DFT results

r2SCAN predicts that VCuSi in I4/mmm, No. 139 has a unit cell volume (12 atoms) of 150.6 Å³.

LDA gives cubic SrRuO3 a cell volume (Z = 1) of 58.09 Å³.

PET-MAD-S 1.6 (machine-learned potential) gives GaAlBP3 in P3m1, No. 156 a volume of the unit cell (Z = 2) of 209.2 Å³.

r2SCAN gives TlSbO2 in C2/c, No. 15 a cell volume V (Z = 4) of 341.0 Å³ and a volume per atom of 21.31 Å³.

HSE06 predicts that ordered Mg0.2Zn0.8S0.2Te0.8 in I-4m2, No. 119 has a unit cell volume (20 atoms) of 556.7 Å³ and a volume per atom of 27.84 Å³.

PBE predicts that half-Heusler TiPtSn has a cell volume (Z = 4) of 241.9 Å³.

PET-OMat-S (machine-learned potential) gives ordered W0.25Mo0.75 in P2/m, No. 10 a unit cell volume of 63.55 Å³ and a number of atoms in the cell of 4.

PBEsol predicts that InAl2N3 in P3m1, No. 156 has a unit cell volume of 72.26 Å³ and a number of formula units Z of 1.

SCAN predicts that rock-salt AlAs has a volume of the conventional unit cell (8 atoms) of 144.8 Å³.

r2SCAN predicts that FeSb3O7 in C2221 has a unit cell volume of 558.4 Å³, a number of formula units Z of 4 and a volume per atom of 12.69 Å³.

LDA gives ScInGaAlAs4 in Pm, No. 6 a unit cell volume of 197.9 Å³ and a number of formula units Z of 1.

PBE gives MnCuZn in Imma a unit-cell volume (Z = 4) of 163.4 Å³.

r2SCAN predicts that ordered Hf0.5Zr0.5TaSi in I4mm, No. 107 has a cell volume V of 215.1 Å³, a number of atoms in the cell of 12 and a volume per atom of 17.92 Å³.

r2SCAN gives In3O5 in P3, No. 143 a volume of the conventional unit cell of 923.0 Å³ and a number of atoms in the cell of 72.

PW91 gives ScYLu2O6 in R32, No. 155 a unit cell volume (hexagonal axes) of 418.5 Å³, a number of formula units Z of 3 and a volume per atom of 13.95 Å³.

MACE-MPA-0 (machine-learned potential) predicts that Ba2RuPdZn in Imm2 has a unit cell volume of 260.7 Å³ and a number of atoms in the cell of 10.

rVV10 gives CoGe2 in I4/mcm, No. 140 a volume of the conventional unit cell of 175.2 Å³, a number of atoms in the cell of 12 and a volume per atom of 14.60 Å³.

r2SCAN gives Be2HgZnTe4 in P3m1, No. 156 a unit cell volume of 217.0 Å³, a number of formula units Z of 1 and a volume per atom of 27.12 Å³.

PBEsol gives V8CrTa in C2/m, No. 12 a unit cell volume of 264.8 Å³ and a number of formula units Z of 2.

HSE06 gives SrScO3 in Pm-3m, No. 221 a volume of the conventional unit cell of 68.93 Å³ and a number of formula units Z of 1.

r2SCAN predicts that Ni2Si in I4/mmm, No. 139 has a unit cell volume (Z = 2) of 72.90 Å³.

PBEsol gives K3SeO4F in I4/mcm, No. 140 a unit-cell volume of 602.1 Å³ and a number of atoms in the cell of 36.

GFN1-xTB (tight binding) predicts that rock-salt BP has a conventional cell volume of 84.60 Å³, a number of atoms in the cell of 8 and a volume per atom of 10.58 Å³.

PET-OMat-S+D3(BJ) (machine-learned potential) gives IrCuF8 in Imm2, No. 44 a cell volume (Z = 2) of 269.9 Å³.

PBEsol predicts that Tl3InP2Sb2 in C2, No. 5 has a volume of the conventional unit cell (Z = 2) of 497.2 Å³.

BLYP+U gives BeZn2Te3 in Imm2, No. 44 a cell volume (12 atoms) of 345.5 Å³.

r²SCAN+rVV10 predicts that NaTi2N3 in Cmc21, No. 36 has a conventional cell volume (24 atoms) of 319.9 Å³.

r²SCAN+U predicts that NiVO4 in C2/m, No. 12 has a unit cell volume (24 atoms) of 266.6 Å³.

r2SCAN predicts that VO in Pmmn has a cell volume V of 38.88 Å³, a number of atoms in the cell of 4 and a volume per atom of 9.720 Å³.

HSE06 predicts that Ti2Si2O7 in C2/m, No. 12 has a unit cell volume (22 atoms) of 242.2 Å³ and a volume per atom of 11.01 Å³.

TM gives Al2In2N2PAs in Pmm2, No. 25 a conventional cell volume (Z = 1) of 140.4 Å³.

PBE gives IrNi3Si4 in Pm, No. 6 a volume of the unit cell (Z = 1) of 103.1 Å³.